Simulation summary

PbNi(BO$_{3}$)$_{2}$ (space group R-3) by r2SCAN+U -> modulus of rigidity 76 GPa, tensile modulus 196 GPa
MnIr$_{5}$Al$_{6}$ (space group Cmmm) by r2SCAN -> ρλ figure of merit along the worst transport axis 45.0 ×10⁻¹⁶ Ω m²
MoCu2Au2 (space group P-3m1) by LAK (remark: doubtful: it includes the strain energy of another functional's geometry) -> heat of formation 0.22 eV atom⁻¹
V$_{3}$B$_{2}$ (space group P4/mbm) by r2SCAN -> lattice parameter a 5.701 Å, lattice parameter c 3.007 Å, density 5.928 g/cm³, mean NN distance 2.081 Å; vs lab value: a = 5.745, c = 3.032 Å (D5a, tetragonal), density = 5.83 g/cm³ (X-ray)
Sc$_{3}$As$_{2}$S, (10-10)-oriented film, ~10 Å slab cut parallel to the {211} planes of the cubic parent structure by PBEsol -> density of states within about 0.2 eV of the Fermi energy 0.789 states/eV per atom
NiRh$_{4}$Si$_{2}$ (space group R-3m) by r2SCAN -> bulk modulus B$_{0}$ 230 GPa
Pt(100) on top of Sr$_{2}$TiO$_{4}$(001), lattice match 2 by r2SCAN+rVV10 with HSE06 band edges (remark: this method failed a lab check: a barrier's change between two metals on one substrate) -> E$_{c}$ − E$_{F}$ at the interface 0.968 eV, E$_{F}$ − E$_{v}$ at the interface 2.57 eV
orthorhombic KNaCd2BiAs (space group Imm2) by PBEsol -> heat of formation -0.31 eV atom⁻¹